DFT results

compound, space group, method, v_t (polycrystal) [km s⁻¹], θ_D^el [K]
B33 ZrPd, -, DFT-r2SCAN, 2.069, 260.6
monoclinic ZrMoWO8, No. 9, PET-MAD-S 1.6 (machine-learned potential), 2.723, 385.6
monoclinic Ca3LaPd2Zn4, No. 5, PET-OMAD-S (machine-learned potential), 1.992, 239.0
monoclinic RbKN2F, No. 12, PET-MAD-S 1.6 (machine-learned potential), 2.002, 245.5
MoPt2-type VPt2, -, DFT-PBEsol, 2.787, 382.6
orthorhombic Zr3PbO8, No. 21, DFT-PBEsol, 2.285, 315.0
tetragonal Ti6Fe2CoIr3, No. 107, PET-OMat-S (machine-learned potential), 2.140, 297.2
Mg2Cd2Se3S, Imm2, PET-OMAD-S (machine-learned potential), 2.577, 310.9